* Cu₃Sn in which gold replaces 15 of 30 copper atoms: r2SCAN (remark: it fails the test of stability) volume change relative to the constituent elements -4.52 %, Δ_fH -0.0301 eV/atom, energy relative to competing phases 0.087 eV/atom
* monoclinic Fe₂Pd₆Ga (C2/m, monoclinic): r2SCAN hull distance 46 meV/atom, cohesive energy 4.36 eV atom⁻¹, DOS(E_F) 0.47 per eV per atom, band value of the electronic specific heat coefficient 9.90 mJ/(mol K²), D_calc 10.54 g/cc